Computed values

Crystal; Symmetry; Method; Result
La2Cu3AuAl4; P-4m2; r²SCAN; N(EF) with SOC 0.63 per eV per atom
Ta2VS6; C2/m; r2SCAN+rVV10; "N(EF) with SOC 0.28 per eV per atom; spin-orbit-corrected cohesive energy E_coh 5.52 eV per atom"
Ni3VTe2Se2; Cmm2; r²SCAN; N(EF) with SOC 0.53 per eV per atom
ordered Hf0.5Ti0.5C; R-3m; r²SCAN; "N(EF) with SOC 0.13 per eV per atom; spin-orbit-corrected cohesive energy E_coh 7.46 eV per atom"